Simulation summary

## SrIn2Se4 (I422)
optB88-vdW results
cell volume (14 atoms): 420.4 Å³

## AsSe (R-3m)
optB88-vdW results
unit cell volume (hexagonal axes, 6 atoms): 135.9 Å³

## NaAsS2 (P21/c)
DFT (LDA) results
unit cell volume (16 atoms): 337.8 Å³

## NaCuSnSe2 (P4/nmm)
DFT-HSE06 results
volume of the unit cell (10 atoms): 227.2 Å³

## Ti2CrSi6 (C222)
DFT-PBE results
volume of the conventional unit cell: 241.3 Å³
number of atoms in the cell: 18

## B8 AlAs
LAK results
volume of the unit cell (Z = 2): 73.29 Å³

## YAu2Si2 (I4/mmm)
PET-OMAD-S (machine-learned potential) results
unit cell volume (Z = 2): 179.7 Å³

## periclase (MgO)
AM05 results
unit cell volume (Z = 4): 75.43 Å³